{"formula": "FeO2H", "sg": "Pnnm", "xc": "a study of an altermagnet's splitting in HSE06 (with r2SCAN's k-mesh correction)", "mean altermagnetic splitting in HSE06 [eV]": 0.100}
{"formula": "Mn2BaO3", "sg": "Immm", "xc": "a test of r2SCAN's magnetic order (no splitting calculated)", "mean altermagnetic splitting in HSE06 [eV]": 0.000}
{"formula": "CuNi(SeO3)2", "sg": "P21/c", "xc": "a test of r2SCAN+U's magnetic order (no splitting calculated)", "mean altermagnetic splitting in HSE06 [eV]": 0.000}
{"formula": "MnNa3O4", "sg": "Pmn21", "xc": "a test of r2SCAN's magnetic order (no splitting calculated)", "mean altermagnetic splitting in HSE06 [eV]": 0.000}
{"formula": "NiCsBr3", "sg": "P63/mmc", "xc": "a test of r2SCAN+U+rVV10's magnetic order (no splitting calculated)", "mean altermagnetic splitting in HSE06 [eV]": 0.000}
{"formula": "NiO2H", "sg": "Cm", "xc": "a test of r2SCAN+U's magnetic order (no splitting calculated)", "mean altermagnetic splitting in HSE06 [eV]": 0.000}
{"formula": "Mn2HF3", "sg": "P-421m", "xc": "a study of an altermagnet's splitting in HSE06 (with r2SCAN+U's k-mesh correction)", "remark": "from a coarse k-mesh", "mean altermagnetic splitting in HSE06 [eV]": 0.171}
{"formula": "NiFeO4H2", "sg": "Fdd2", "xc": "a test of r2SCAN+U's magnetic order (no splitting calculated)", "mean altermagnetic splitting in HSE06 [eV]": 0.000}
{"formula": "3R-NbS2", "sg": "R3m", "xc": "a test of r2SCAN+rVV10's magnetic order (no splitting calculated)", "mean altermagnetic splitting in HSE06 [eV]": 0.000}
{"formula": "Fe2S3", "sg": "Cmc21", "xc": "a study of an altermagnet's splitting in HSE06 (with r2SCAN's k-mesh correction)", "mean altermagnetic splitting in HSE06 [eV]": 0.050}
{"formula": "FeSbO4", "sg": "I41/a", "xc": "a study of an altermagnet's splitting in HSE06 (with r2SCAN+U's k-mesh correction)", "remark": "from a coarse k-mesh", "mean altermagnetic splitting in HSE06 [eV]": 0.047}
{"formula": "RuFe3Li2O8", "sg": "P63mc", "xc": "a test of r2SCAN+U's magnetic order (no splitting calculated)", "mean altermagnetic splitting in HSE06 [eV]": 0.000}
{"formula": "CrCo3I8", "sg": "C2/c", "xc": "a study of an altermagnet's splitting in HSE06 (with r2SCAN+U+rVV10's k-mesh correction)", "remark": "from a coarse k-mesh", "mean altermagnetic splitting in HSE06 [eV]": 0.097}
{"formula": "Fe2CoO2F4", "sg": "P42/mnm", "xc": "a study of an altermagnet's splitting in HSE06 (with r2SCAN+U's k-mesh correction)", "mean altermagnetic splitting in HSE06 [eV]": 0.103}
{"formula": "Ru2BaO5Cl2", "sg": "C2", "xc": "a study of an altermagnet's splitting in HSE06 (with r2SCAN's k-mesh correction)", "mean altermagnetic splitting in HSE06 [eV]": 0.064}
{"formula": "RhO3", "sg": "R-3c", "xc": "a test of r2SCAN's magnetic order (no splitting calculated)", "mean altermagnetic splitting in HSE06 [eV]": 0.000}
{"formula": "CrCoI4", "sg": "Pc", "xc": "a test of r2SCAN+U+rVV10's magnetic order (no splitting calculated)", "mean altermagnetic splitting in HSE06 [eV]": 0.000}
{"formula": "TaMn2As2F3", "sg": "Cm", "xc": "a study of an altermagnet's splitting in HSE06 (with r2SCAN+rVV10's k-mesh correction)", "remark": "from a coarse k-mesh", "mean altermagnetic splitting in HSE06 [eV]": 0.056}
{"formula": "CuMn2H4As2O10", "sg": "P21/c", "xc": "a test of r2SCAN's magnetic order (no splitting calculated)", "mean altermagnetic splitting in HSE06 [eV]": 0.000}
{"formula": "MnFeO4H2", "sg": "Fdd2", "xc": "a study of an altermagnet's splitting in HSE06 (with r2SCAN+U's k-mesh correction)", "remark": "from a coarse k-mesh", "mean altermagnetic splitting in HSE06 [eV]": 0.129}
{"formula": "FeCdF5", "sg": "C2/c", "xc": "a test of r2SCAN+U's magnetic order (no splitting calculated)", "mean altermagnetic splitting in HSE06 [eV]": 0.000}
{"formula": "MnTcF6", "sg": "P2/c", "xc": "a study of an altermagnet's splitting in HSE06 (with r2SCAN's k-mesh correction)", "mean altermagnetic splitting in HSE06 [eV]": 0.011}
{"formula": "ordered MnTe0.75S0.25", "sg": "Cmcm", "xc": "a study of an altermagnet's splitting in HSE06 (with r2SCAN+rVV10's k-mesh correction)", "remark": "from a coarse k-mesh", "mean altermagnetic splitting in HSE06 [eV]": 0.102}
{"formula": "NaCoF4", "sg": "Fdd2", "xc": "a study of an altermagnet's splitting in HSE06 (with r2SCAN+U's k-mesh correction)", "mean altermagnetic splitting in HSE06 [eV]": 0.049}